Computed values

Be3Os2Fe (space group No. 194) by DFT-PBE → unit cell volume (12 atoms) 121.1 Å³, volume per atom 10.09 Å³
SnGe2O6 (space group P-31m) by DFT (LDA) → unit cell volume 91.54 Å³, number of atoms in the cell 9
Cu3CSe (space group No. 47) by DFT-PBE → unit cell volume (5 atoms) 70.08 Å³
GaIn5As2N4 (space group No. 8) by DFT (LDA) → unit cell volume (24 atoms) 432.0 Å³
AuAlS2 (space group R-3m) by DFT-PBEsol → unit cell volume (hexagonal axes, 12 atoms) 228.7 Å³
Cd4BeSe2Te3 (space group No. 8) by SevenNet-l3i5 (machine-learned potential) → unit cell volume 615.4 Å³, number of formula units Z 2
AuBa2P (space group No. 166) by DFT (r2SCAN) → unit cell volume (hexagonal axes) 440.6 Å³, number of atoms in the cell 12
Th2NAsO (space group No. 8) by DFT-PBEsol → unit cell volume 775.7 Å³, number of atoms in the cell 40
CuPb3Ge5O14 (space group No. 15) by DFT (r2SCAN) → unit cell volume (92 atoms) 1266 Å³
Ba2CaMgC4O12 (space group Pm) by SevenNet-l3i5+D3(BJ) (machine-learned potential) → unit cell volume 257.5 Å³, number of formula units Z 1
CaBaLi2P2 (space group No. 12) by SevenNet-0 (machine-learned potential) → unit cell volume 269.4 Å³, number of formula units Z 2
NaTaO2 (space group P63/mmc) by r²SCAN0 → unit cell volume (8 atoms) 85.24 Å³
Ca2PtAl4Ge2 (space group I4/mmm) by DFT (r2SCAN) → unit cell volume (18 atoms) 358.7 Å³
MnCuTl2Cl6 (space group No. 65) by r²SCAN+U+rVV10 → unit cell volume (Z = 2) 465.0 Å³, volume per atom 23.25 Å³
ScMn6AlGe5 (space group P-6m2) by DFT (r2SCAN) → unit cell volume 189.9 Å³, number of formula units Z 1
Ag2In2S3Te (space group C2) by hybrid DFT (HSE06) → unit cell volume (16 atoms) 430.8 Å³
Si5Se6 (space group No. 216) by DFT (r2SCAN) → unit cell volume 1186 Å³, number of atoms in the cell 44
SnV2Hf (space group No. 225) by DFT (r2SCAN) → unit cell volume (16 atoms) 285.6 Å³
SrYMnH6 (space group P4/nmm) by DFT-PBE → unit cell volume 185.2 Å³, number of formula units Z 2
InAgPd4Si (space group No. 123) by DFT-PBEsol → unit cell volume (Z = 1) 109.6 Å³
LiScNb2O6 (space group P4/mmm) by DFT-PBE → unit cell volume 125.3 Å³, number of atoms in the cell 10, volume per atom 12.53 Å³
Cs2GeI4 (space group No. 42) by r²SCAN+rVV10 → unit cell volume (Z = 4) 1296 Å³
matlockite-type SrFI by SCAN+rVV10 → unit cell volume 159.1 Å³, number of atoms in the cell 6
Al5GaN3As3 (space group No. 156) by DFT (r2SCAN) → unit cell volume 191.2 Å³, number of formula units Z 1, volume per atom 15.94 Å³
SiSn (space group No. 156) by GFN1-xTB (tight binding) → unit cell volume 163.5 Å³, number of formula units Z 3
ordered MoS1.5Se0.5 (space group No. 156) by GFN1-xTB (tight binding) (remark: doubtful: it relaxed to a cell whose proportions differ from the given one's by over 8%) → unit cell volume 110.7 Å³, number of atoms in the cell 6
V6AlSn (space group Pm-3) by DFT (r2SCAN) → unit cell volume (8 atoms) 114.9 Å³
HgCu2SiS2Te2 (space group No. 42) by SG4 → unit cell volume 730.8 Å³, number of atoms in the cell 32
ZnZr4Mg (space group No. 123) by vdW-DF2 (remark: doubtful: it relaxed to a cell whose proportions differ from the given one's by over 8%) → unit cell volume 137.1 Å³, number of formula units Z 1
BaSrTi2O6 (space group Pmm2) by DFT-PBEsol → unit cell volume 122.9 Å³, number of atoms in the cell 10
InIrZrMg (space group No. 216) by SevenNet-0 (machine-learned potential) → unit cell volume 297.3 Å³, number of formula units Z 4
VTa2N3 (space group No. 174) by DFT-PBEsol → unit cell volume 63.29 Å³, number of formula units Z 1